formula	symmetry	case	method	remark	result
Cu2MgSnTe4	I-42m	Sb on Sn's site	r²SCAN+rVV10 with HSE06 band edges	-	unpaired electron count at charge +1 0.00; unpaired electron count at charge 0 1; unpaired electron count at charge -1 0.00
BaMg(CO3)2 (barium magnesium carbonate)	R-3c	Mg_i center	r²SCAN with HSE06 band edges	further charges may be stable	unpaired electron count at charge +2 0.00; unpaired electron count at charge +1 1; unpaired electron count at charge 0 0.00
CaSn(BO3)2	R-3	Ca vacancy	r²SCAN with HSE06 band edges	-	unpaired electron count at charge -1 1; unpaired electron count at charge -2 0.00
C-type yttrium oxide	-	Sn_Y center, 8a position with (x, y, z) = (0, 0, 0)	r²SCAN with HSE06 band edges	-	unpaired electron count at charge +1 0.00; unpaired electron count at charge -1 0.00; unpaired electron count at charge -2 1; unpaired electron count at charge -3 0.00
RhF3 (rhodium trifluoride)	R-3c	S_F center	r²SCAN with HSE06 band edges	-	unpaired electron count at charge +1 0.00; unpaired electron count at charge 0 1
Cu2In2SeS3	C2	Sn on In's site	r²SCAN with HSE06 band edges	-	unpaired electron count at charge +1 0.00; unpaired electron count at charge 0 1
Sr3WN4	Pmn21	O_N center, on the 4b lattice site at 0.2, 0.69, 0.55	r²SCAN with HSE06 band edges	-	unpaired electron count at charge +1 0.00; unpaired electron count at charge 0 1; unpaired electron count at charge -1 0.00
In2TiO5 (indium titanate)	Pnma	O_i center	r²SCAN with HSE06 band edges	-	unpaired electron count at charge +2 0.00; unpaired electron count at charge +1 1; unpaired electron count at charge 0 0.00; unpaired electron count at charge -2 0.00
CaF2 (calcium fluoride)	Fm-3m	S_F center	r²SCAN with HSE06 band edges	further charges may be stable	unpaired electron count at charge +3 0.00; unpaired electron count at charge +2 1; unpaired electron count at charge +1 0.00; unpaired electron count at charge 0 1; unpaired electron count at charge -1 0.00
K6Si2O7	P21/c	V_K center, atomic position 4e: 0.47, 0.15, 0.09	r²SCAN with HSE06 band edges	further charges may be stable	unpaired electron count at charge 0 1; unpaired electron count at charge -1 0.00
Ca2Al2Sn2O9	Pbcn	Sb on Sn's site	r²SCAN with HSE06 band edges	-	unpaired electron count at charge +1 0.00; unpaired electron count at charge 0 1; unpaired electron count at charge -1 0.00
Ba2LaNbO6	C2/m	V_O center, Wyckoff 4i, at 0.27 0 0.2 in direct coordinates	r²SCAN with HSE06 band edges	further charges may be stable	unpaired electron count at charge +2 0.00; unpaired electron count at charge +1 1; unpaired electron count at charge 0 0.00
MgSe2O5 (magnesium diselenite)	Pbcn	Mg-site vanadium	r²SCAN with HSE06 band edges	-	unpaired electron count at charge +2 1; unpaired electron count at charge +1 2; unpaired electron count at charge 0 3; unpaired electron count at charge -3 4
C16H6O8Pb2	C2/m	V_C center, Wyckoff 4i, at 0.2 0 0.66 in direct coordinates	r²SCAN+rVV10 with HSE06 band edges	further charges may be stable	unpaired electron count at charge +1 1; unpaired electron count at charge 0 0.00; unpaired electron count at charge -1 1
NbO(AsO4)	P4/n	As on Nb's site	r²SCAN with HSE06 band edges	further charges may be stable	unpaired electron count at charge +2 0.00; unpaired electron count at charge +1 1; unpaired electron count at charge 0 0.00; unpaired electron count at charge -2 0.00
Cu2ZnSiTe2S2	C2	V_S center	r²SCAN with HSE06 band edges	-	unpaired electron count at charge 0 0.00; unpaired electron count at charge -1 1; unpaired electron count at charge -2 0.00